DFT results

crystal; space group; theory; result
CrLa2S6Sc; P21/c; DFT-r2SCAN; "unsigned quadrupole coupling constant (QCC) of Sc 7.40 MHz; highest-frequency Sc NQR line 1.53 MHz; principal component of the electric field gradient at the chromium site 1.95 ×10²¹ V/m²; quadrupole asymmetry parameter for chromium 0.19; unsigned quadrupole coupling constant (QCC) of Cr 7.08 MHz; highest-frequency Cr NQR line 3.56 MHz"
CaP2Pt7Sb2; I4/mmm; DFT-r2SCAN; "unsigned quadrupole coupling constant (QCC) of Sb 172 MHz; highest-frequency Sb NQR line 51.5 MHz; principal component of the electric field gradient at the phosphorus site -2.86 ×10²¹ V/m²; quadrupole asymmetry parameter for phosphorus 0.00"